Computed values

Q: What does r2SCAN meta-GGA give for hexagonal Au₃Mg₆Ba₂ (space group P-62m)?
A: The volume is 26.6 Å³ per atom.

Q: What does r2SCAN+rVV10 give for rhombohedral LaCa₂N₂ (space group R-3m)?
A: The exfoliation energy is 73.6 meV/Å², the exfoliation energy is 171 meV/atom, the exfoliation energy from a better stacking is 74.5 meV/Å², the layer states at Fermi level is 0.51 per eV per atom and the layer work function is 3.72 eV.

Task: estimate the r2SCAN+rVV10 result for a hexagonal Cr₂AlC (0001)/tetragonal K₂PdCl₄ (001) junction.
Answer: shortest distance across 3.54 Å and interface dipole 0.77 eV

Q: What does r2SCAN + SOC give for Ag2HgSiSeS3 (space group Cm) (remark: The undoped crystal's own electrons and holes change the coefficient by 10 μV/K or more up to 10¹⁸ per cm³ at 600 K and up to 10¹⁹ at 900 K, and the second set's often at heavier doping and lower temperature too. Those values, of which some even have their sign reversed, hang on the gap, and on giving electrons and holes the same relaxation time. r2SCAN usually makes a gap too narrow. HSE06 gives these bands a gap of 1.33 eV)?
A: The undoped conductivity over relaxation time (best conducting, 600 K) is 0.0092 ×10¹⁸ per Ω m s, the undoped conductivity over relaxation time (best conducting, 900 K) is 0.15 ×10¹⁸ per Ω m s, the undoped conductivity over relaxation time (second, 600 K) is 0.0091 ×10¹⁸ per Ω m s, the undoped conductivity over relaxation time (second, 900 K) is 0.15 ×10¹⁸ per Ω m s, the undoped conductivity over relaxation time (third, 600 K) is 0.0050 ×10¹⁸ per Ω m s and the undoped conductivity over relaxation time (third, 900 K) is 0.079 ×10¹⁸ per Ω m s.

Task: estimate the DFT (PBEsol) result for orthorhombic Al₆Co(110) surface (space group Cmcm) (no spin).
Answer: work function 4.35 eV

Q: What does r2SCAN meta-GGA give for monoclinic InOsO₄ (space group P2₁/c)?
A: The density of states within about 0.4 eV of the Fermi level is 0.277 states/eV per atom, the spin polarisation near the Fermi level is 6.58 % and the largest spin moment on one atom is 1.835 μB.

Q: What does r2SCAN meta-GGA give for monoclinic SnPt₂BaAs (space group P2₁/m)?
A: The permittivity at 633 nm (ε1) is -6.6 and the permittivity at 633 nm (ε2) is 14.

Q: What does r2SCAN meta-GGA give for Sr3CaBi2O9 (space group P-1)?
A: The field gradient Vzz (Ca) is -1.16 ×10²¹ V/m², the field gradient's asymmetry (Ca) is 0.61, the quadrupole coupling size (Ca) is 1.14 MHz and the highest NQR line (Ca) is 0.236 MHz.

Task: estimate the HSE06 hybrid DFT result for tetragonal VGaMgO₄ (space group P4₁22).
Answer: electronic permittivity 3.83, refractive index 1.96, birefringence 0.044, reflectance below the gap 0.105 and electronic polarisability 8.35 Å³ per formula unit

Task: estimate the r2SCAN+rVV10 shifted to the HSE06 gap result for rhombohedral ordered BaSe₀.₅S₀.₅ (space group R3m).
Answer: refractive index at 589 nm (across c) 2.24 and refractive index at 589 nm (along c) 2.33

Task: estimate the DFT (PBEsol) result for In6As5N (space group P31m).
Answer: formation energy -0.11 eV per atom

Q: What does HSE06 hybrid DFT give for triclinic Yb₂PtB₂O₆ (space group P-1)?
A: The sizes of the largest moments within atomic spheres (Yb) is 0.98 μB.

Task: estimate the HSE06 hybrid DFT result for the fluorine vacancy in monoclinic KBOF₂ (space group P2₁/c) (site 4e at 0.49 0.65 0.07) (remark: further charges may be stable).
Answer: transition level above valence band (+1/0) 6.04 eV, transition level below conduction band (+1/0) 2.07 eV, transition level above valence band (0/-1) 7.10 eV and transition level below conduction band (0/-1) 1.01 eV

Q: What does r2SCAN and r2SCAN+rVV10 give for Mo2Te3Se (space group P3m1)?
A: The electronic permittivity is 15.1, the ionic permittivity is 0.99, the refractive index is 3.89, the birefringence is 1.418, the reflectance below the gap is 0.349 and the electronic polarisability is 28.7 Å³ per formula unit.

Q: What does r2SCAN meta-GGA give for trigonal Zn₆CuZr₂ (space group P-3m1)?
A: The mean Bader charge (Zr) is 1.38 e, the mean Bader charge (Cu) is -0.43 e and the mean Bader charge (Zn) is -0.39 e.

Task: estimate the r2SCAN + SOC result for monoclinic Zr₂MnNa₂S₆ (space group C2/m).
Answer: magnetic anisotropy constant 0.016 MJ/m³ and magnetic anisotropy energy 0.024 meV per magnetic atom

Task: estimate the r2SCAN meta-GGA result for tetragonal Al₂BaSi₂ (space group I4/mmm).
Answer: colour CIELAB (L*) 74, colour CIELAB (a*) 0.00, colour CIELAB (b*) -5 and colour CIELAB (C*) 5

Task: estimate the r2SCAN meta-GGA result for rhombohedral In₂Au₁₅Y₂ (space group R-3m).
Answer: field gradient Vzz (Y) 3.02 ×10²¹ V/m², field gradient's asymmetry (Y) 0.00, field gradient Vzz (In) -4.09 ×10²¹ V/m², field gradient's asymmetry (In) 0.00, quadrupole coupling size (In) 76.4 MHz and highest NQR line (In) 12.7 MHz

Task: estimate the r2SCAN+rVV10 with HSE06 band edges result for tellurium replacing bromine in monoclinic Hg₂As₃Br (space group C2/c) (in the growth that favours it most).
Answer: formation energy with Fermi level in mid gap 0.77 eV

Q: What does r2SCAN meta-GGA give for orthorhombic IrTaTi₂ (space group Ama2)?
A: The elastic constant (C11) is 347 GPa, the elastic constant (C12) is 128 GPa, the elastic constant (C13) is 131 GPa, the elastic constant (C22) is 311 GPa, the elastic constant (C23) is 181 GPa and the elastic constant (C33) is 310 GPa.

Task: estimate the r2SCAN+rVV10 result for Cs2Sb3 (space group Fmmm).
Answer: formation energy -0.51 eV per atom

Q: What does r2SCAN+U+rVV10 give for monoclinic NiSbO₂Cl (space group P2₁/m)?
A: The electron effective mass is 8.20 electron masses.

Task: estimate the r2SCAN+rVV10 result for rhombohedral CaSrTl₂Br₆ (space group R3).
Answer: volume 36.0 Å³ per atom

Q: What does r2SCAN+rVV10 give for orthorhombic GaBiSr₂S₅ (space group Cmc2₁) (at 600 K)?
A: The median free path (heat carriers) is 9.6 nm, the median speed (heat carriers) is 2.0 km/s and the median lifetime (heat carriers) is 4.9 ps.

Task: estimate the r2SCAN meta-GGA result for Cr4GeSe8 (space group F-43m) (at 600 K).
Answer: median free path (heat carriers) 59 nm, median speed (heat carriers) 2.1 km/s and median lifetime (heat carriers) 24 ps

Task: estimate the Meep, on r2SCAN result for orthorhombic Pt₃Sc₂Si₂ (space group Pbam).
Answer: wire-grid extinction ratio at 365 nm 34.0 dB and wire-grid transmittance at 365 nm 64 %

Q: What does r2SCAN meta-GGA give for monoclinic Y₄CO₃ (space group P2/c)?
A: The elastic constant (C11) is 276 GPa, the elastic constant (C12) is 82.6 GPa, the elastic constant (C13) is 91.5 GPa, the elastic constant (C22) is 273 GPa, the elastic constant (C23) is 85.1 GPa and the elastic constant (C33) is 276 GPa.

Task: estimate the r2SCAN+rVV10 result for tetragonal Al₆NbZr(113) surface (space group P4/mmm).
Answer: surface energy 2.04 J/m²

Task: estimate the r2SCAN meta-GGA result for monoclinic Zn₃Ag₂Ba (space group C2/m).
Answer: colour CIELAB (L*) 86, colour CIELAB (a*) -1, colour CIELAB (b*) 6 and colour CIELAB (C*) 6

Task: estimate the r2SCAN+rVV10 result for a-Ge₄₆Si₁₅Te₅Se₃₄ (at.%) (remark: a learned potential made the glass; this method failed its lab check; its conductivities tend to be low).
Answer: Allen-Feldman thermal conductivity (100 K) 0.186 W/(m K), Allen-Feldman thermal conductivity (150 K) 0.201 W/(m K), Allen-Feldman thermal conductivity (200 K) 0.208 W/(m K), Allen-Feldman thermal conductivity (250 K) 0.212 W/(m K), Allen-Feldman thermal conductivity (400 K) 0.216 W/(m K) and Allen-Feldman thermal conductivity (500 K) 0.217 W/(m K)

Q: What does SCAN give for monoclinic Al₄Ga₃In₃P₆Sb₄ (space group Cm) (remark: doubtful: it includes the strain energy of another functional's geometry)?
A: The formation energy is -0.29 eV per atom.

Q: What does DFT (PBEsol) give for rhombohedral hafnium indium carbide (Hf₂InC) (space group R-3m)?
A: The lowest optical phonon at the zone centre (negative if imaginary) is 83.64 cm⁻¹.